Simulation summary

Sr5Se2S2Te in Immm
functional: DFT-HSE06
calculated minimum direct energy gap: 3.027 eV

IrTiCaO6 in P-31c
functional: DFT-r2SCAN
electron DOS effective mass: 5.9 m₀
effective conduction band density of states (300 K): 3.6e+20 per cm³
splitting between the lowest CB and the next like-spin CB: 0.00 eV
valence-band hole effective mass: 7.9 m₀
hole DOS mass m_dh: 9.6 m₀
valence-band effective DOS at 300 K: 7.4e+20 per cm³

RhWTi2 in P4/mmm
functional: DFT-r2SCAN
calculated E_g^SOC: 0.00 eV

CoZr in Pnma
functional: DFT-r2SCAN
zz component of the Zr electric-field-gradient tensor in its principal axis system: 5.47 ×10²¹ V/m²
Zr-site field-gradient asymmetry parameter: 0.02
magnitude of the Zr quadrupole coupling constant: 23.3 MHz
highest Zr NQR frequency: 6.99 MHz
zz component of the Co electric-field-gradient tensor in its principal axis system: -3.54 ×10²¹ V/m²
Co-site field-gradient asymmetry parameter: 0.55

SnCuU in P6_3/mmc, +3% biaxial strain in the (0001) plane, other dimensions held
functional: AM05
DOS near E_F (about ±0.2 eV): 1.450 states/eV per atom
spin polarisation of the electronic states near the Fermi level: 43.63 %
maximum spin magnetic moment on a single atom: 2.429 μ_B

Al2Ni21B6 in Fm-3m
functional: DFT-r2SCAN
average QTAIM atomic volume of Ni: 10.6 Å^3
average QTAIM atomic volume of Al: 6.2 Å^3
average QTAIM atomic volume of B: 7.0 Å^3

Mg2FeTaO6 in P21/m
functional: r2SCAN+U
calculated band gap: 2.7 eV

Hf2ZrS4Se2 in P3m1
functional: SevenNet-l3i5+D3(BJ) (machine-learned potential)
atomic volume: 23 Å^3/atom

Sr2ZnS3 in Pnma, Zn vacancy
functional: r2SCAN with HSE06 band edges
(0/2+) thermodynamic transition level above the valence band edge: 0.62 eV
(0/2+) thermodynamic transition level below the conduction band edge: 2.76 eV
(-/0) thermodynamic transition level above the valence band edge: 1.16 eV
(-/0) thermodynamic transition level below the conduction band edge: 2.22 eV
(2-/-) thermodynamic transition level above the valence band edge: 1.18 eV
(2-/-) thermodynamic transition level below the conduction band edge: 2.20 eV

V5Si2P in I4/mcm
functional: DFT-r2SCAN
zz component of the Si electric-field-gradient tensor in its principal axis system: 1.74 ×10²¹ V/m²
Si-site field-gradient asymmetry parameter: 0.53
zz component of the P electric-field-gradient tensor in its principal axis system: 2.43 ×10²¹ V/m²
P-site field-gradient asymmetry parameter: 0.00

ZnRhZr2 in P4/mmm
functional: DFT-r2SCAN
per-atom electron population of the occupied Zr(4d) states: 3.2
DOS-weighted average of E − E_F over occupied Zr 4d states: -2.32 eV
per-atom electron population of the occupied Rh(4d) states: 8.3
DOS-weighted average of E − E_F over occupied Rh 4d states: -3.10 eV
per-atom electron population of the occupied Zn(3d) states: 9.9
DOS-weighted average of E − E_F over occupied Zn 3d states: -7.53 eV

Cu2MgSiSe2S2 in Fmm2, Al on Mg's site, in the growth that favours it most
functional: r2SCAN with HSE06 band edges
remark: further charges may be stable
formation energy at the VBM for charge state +1: -0.16 eV
formation energy at the VBM for charge state -1: 4.20 eV